DFT results

tetragonal LaVO4 (I41/amd) | vdW-DF-cx | lowest optical phonon frequency at Γ (imaginary shown as negative) 74.07 cm^-1
Ti6Nb3NiPd2 (Cmmm) | DFT (r2SCAN) | lowest optical phonon frequency at Γ (imaginary shown as negative) 81.69 cm^-1
BaSrCa2Sb2O (No. 107), -1.2% (001) biaxial strain | DFT (PBEsol) | lowest optical phonon frequency at Γ (imaginary shown as negative) 64.01 cm^-1
CdSiN2 (I-42d) | DFT (r2SCAN) | lowest optical phonon frequency at Γ (imaginary shown as negative) 127.1 cm^-1 | isotropic average of the lattice thermal conductivity tensor at 300 K 24.68 W/(m·K) | κL perpendicular to c at 300 K 25.20 W/(m·K) | lattice thermal conductivity parallel to c (300 K) 23.66 W/(m·K) | average κL at 300 K (isotopically pure) 26.22 W/(m·K)
enargite-type Cu3PS4, (010) biaxial strain, ε∥ = -1.5%, ε⊥ = 0 | DFT (PBEsol) | lowest optical phonon frequency at Γ (imaginary shown as negative) 64.31 cm^-1
Mg2Cd2Se2TeS (No. 1) | DFT (PBEsol) | lowest optical phonon frequency at Γ (imaginary shown as negative) 49.03 cm^-1
tialite (Al2TiO5) | DFT (r2SCAN) | lowest optical phonon frequency at Γ (imaginary shown as negative) 166.6 cm^-1 | isotropic average of the lattice thermal conductivity tensor at 300 K 12.84 W/(m·K) | average κL at 300 K (isotopically pure) 12.88 W/(m·K); vs experiment: thermal conductivity 2 W/(m K) (tialite, ceramic, sintered at 1500 C, density only 2.9-3.0 g/cm3)
In4GaSb5 (No. 160) | DFT (r2SCAN) | lowest optical phonon frequency at Γ (imaginary shown as negative) 26.76 cm^-1
ScAuLiAl (No. 216) | BEEF-vdW | lowest optical phonon frequency at Γ (imaginary shown as negative) 170.4 cm^-1
In5P2As2Sb (No. 119) | GFN1-xTB (tight binding) | lowest optical phonon frequency at Γ (imaginary shown as negative) -26.92 cm^-1
beta-Y2Si2O7, +2% (001) biaxial strain | DFT (PBEsol) | lowest optical phonon frequency at Γ (imaginary shown as negative) 105.2 cm^-1 | direction-averaged optical dielectric constant 3.290 | static refractive index n(0) averaged over directions 1.814; vs experiment: unstrained Y2Si2O7 (phase not stated): refractive index 1.744 (at 589 nm, greatest principal value)
V2S3Te (No. 156), lattice fixed to that of Ge2S3Te | r2SCAN+rVV10 | lowest optical phonon frequency at Γ (imaginary shown as negative) -118.0 cm^-1
β-MoNi4, (001) biaxial strain, ε∥ = +3%, ε⊥ = 0 | DFT (r2SCAN) | lowest optical phonon frequency at Γ (imaginary shown as negative) 181.8 cm^-1
Pd4AuSn (No. 12), uniaxially strained by +1.5% along [001] | DFT (r2SCAN) | lowest optical phonon frequency at Γ (imaginary shown as negative) 93.34 cm^-1
GeSi2 (No. 119), -1% (001) biaxial strain | DFT (r2SCAN) | lowest optical phonon frequency at Γ (imaginary shown as negative) 108.0 cm^-1 | isotropic average of the lattice thermal conductivity tensor at 300 K 80.71 W/(m·K) | κL perpendicular to c at 300 K 86.97 W/(m·K) | average κL at 300 K (isotopically pure) 92.58 W/(m·K)
CsBe2I5 (No. 5) | HSE12+SOC | lowest optical phonon frequency at Γ (imaginary shown as negative) 26.40 cm^-1
AsSeI (P21/m) | rVV10 | lowest optical phonon frequency at Γ (imaginary shown as negative) 49.97 cm^-1
Ti4WRu3 (No. 123), lattice fixed to that of Ti4WCo3 | DFT (r2SCAN) | lowest optical phonon frequency at Γ (imaginary shown as negative) 83.80 cm^-1
RbBr2 (I4/mmm) | DFT (r2SCAN) | lowest optical phonon frequency at Γ (imaginary shown as negative) 19.77 cm^-1
W3MoS2Se6 (P3m1) | r2SCAN+D3(BJ) | lowest optical phonon frequency at Γ (imaginary shown as negative) 16.67 cm^-1
Sc6Sn2SiTe3 (C2/m), at 0.5 GPa | DFT (PBEsol) | lowest optical phonon frequency at Γ (imaginary shown as negative) 65.13 cm^-1
wolframite-type NiMoO4 (No. 13), +2% (010) biaxial strain | DFT (PBEsol) (remark: not the ground state) | lowest optical phonon frequency at Γ (imaginary shown as negative) 103.7 cm^-1
CdCu4 (No. 87) | hybrid DFT (HSE06) | lowest optical phonon frequency at Γ (imaginary shown as negative) 110.5 cm^-1
Ti2PtNiSi2 (No. 31) | DFT (PBEsol) | lowest optical phonon frequency at Γ (imaginary shown as negative) 95.01 cm^-1
Ir2CoNi (No. 12), uniaxially strained by -0.75% along [100] | DFT (r2SCAN) | lowest optical phonon frequency at Γ (imaginary shown as negative) 118.7 cm^-1
epsilon-Cu3Sn (Pmmn), -3.6% biaxial strain in the (010) plane | DFT (r2SCAN) | lowest optical phonon frequency at Γ (imaginary shown as negative) 95.96 cm^-1
WNi8 (No. 139) | MACE-MPA-0 (machine-learned potential) | lowest optical phonon frequency at Γ (imaginary shown as negative) 124.2 cm^-1
MgAg2TiS4 (I-4) | DFT (PBEsol) | lowest optical phonon frequency at Γ (imaginary shown as negative) 31.21 cm^-1 | direction-averaged optical dielectric constant 7.891 | static refractive index n(0) averaged over directions 2.809
BaSrPt2Ge6 (No. 38) | DFT (r2SCAN) | lowest optical phonon frequency at Γ (imaginary shown as negative) 82.26 cm^-1
MnCuN (P4/nmm), at 12 GPa | DFT (PBEsol) | lowest optical phonon frequency at Γ (imaginary shown as negative) 113.0 cm^-1
Cr6S (No. 162) | DFT (PBEsol) | lowest optical phonon frequency at Γ (imaginary shown as negative) 31.48 cm^-1
CaMnSi2O6 (R-3), -2% uniaxial strain along [11-20] | DFT (PBEsol) | lowest optical phonon frequency at Γ (imaginary shown as negative) 101.4 cm^-1